antiperovskite Ca3BiN, H_{i}, in the growth that favours it most / r²SCAN with HSE06 band edges (remark: further charges may be stable) / formation energy in the +1 charge state with the Fermi level at the valence band maximum 0.12 eV / formation energy in the -1 charge state with the Fermi level at the valence band maximum 2.12 eV
trigonal BaPdCr2O8 [P-3] / r²SCAN shifted to the HSE06 gap / theoretical offset of the absorption onset above the band gap 0.46 eV / direct absorption onset at α = 10 μm⁻¹ 2.84 eV / optical absorption coefficient for vertical transitions at a wavelength of 589 nm 0.00 per μm / limiting efficiency of a 0.5-micrometre-thick solar cell based on the direct absorption spectrum 6.0 %
monoclinic Sc6HfZr5 [C2/m] / r2SCAN / number of 3d electrons per scandium atom in filled states 1.8 / mean energy of the filled scandium 3d states measured from the Fermi level -1.00 eV / number of 5d electrons per hafnium atom in filled states 3.1 / mean energy of the filled hafnium 5d states measured from the Fermi level -1.21 eV / number of 4d electrons per zirconium atom in filled states 3.2 / mean energy of the filled zirconium 4d states measured from the Fermi level -1.19 eV
monoclinic zirconium trisulphide (ZrS3) [P2_1/m], (102) surface plane, outermost layer S, subsurface S, Zr, S, S, S and S, from the bulk band edges / r²SCAN+rVV10 / surface electron affinity (EA) 4.66 eV
amorphous SiO2/3C-SiC (001) interface / r²SCAN with HSE06 band edges (remark: a learned potential made the glass; this method missed its lab check) / Ev(3C-SiC) - Ev(SiO2) 1.68 eV / IPE barrier Φe 4.88 eV; vs expt.: the interface of SiO2 with SiC (3C): valence band offset = 2.9 eV (SiC's edge is the higher)
K2Li2GeO4 [P-1] / r2SCAN / energy above the ground-state hull 2 meV atom⁻¹ / crystal binding energy relative to isolated atoms 4.24 eV atom⁻¹ / crystallographic density Dx 3.05 g/cc
ZrSe2/GaTe van der Waals heterostructure / r²SCAN+rVV10 with HSE06 band edges / Ec(ZrSe2) - Ec(GaTe) -1.32 eV
monoclinic CaSnS2 [P2_1/m], hole carriers / HSE06 + spin-orbit coupling / Seebeck coefficient α for a doping density of 1e+18/cm³ at 900 K 461 μV/K / Seebeck coefficient α for a doping density of 1e+19/cm³ at 900 K 284 μV/K / Seebeck coefficient α for a doping density of 1e+20/cm³ at 900 K 116 μV/K
orthorhombic YNiTiS5 [Pbam] / r²SCAN+rVV10 / magnetic moment 0.00 μB per atom
monoclinic NaLa2RbTe4 [P2/m] / PBEsol / static εr 16.2
monoclinic TlMgAlI2Br4 [C2] / PET-OMAD-S+D3(BJ) (machine-learned potential) / min. optical phonon freq. at Γ (imag. as negative) 28.56 1/cm
trigonal KLiPuBr6 [P-31c] / r²SCAN+rVV10 shifted to the HSE06 gap / long-wavelength limit of the optical refractive index n∞ 1.84 / ε_inf 3.40 / refractive index at a wavelength of 589 nm 1.95 / double refraction at long wavelengths 0.066 / optical birefringence at 589 nm 0.132 / direct absorption onset at α = 1 μm⁻¹ 2.32 eV